Simulation summary

[r2SCAN+U] Sr4CoTaO8 (space group Cmmm): vibrational free energy F_vib at T = 50 K = 58 meV atom⁻¹, vibrational free energy F_vib at T = 100 K = 57 meV atom⁻¹, vibrational free energy F_vib at T = 200 K = 46 meV atom⁻¹, vibrational free energy F_vib at T = 298 K = 27 meV atom⁻¹, vibrational free energy F_vib at T = 600 K = -69 meV atom⁻¹, vibrational free energy F_vib at T = 1000 K = -252 meV atom⁻¹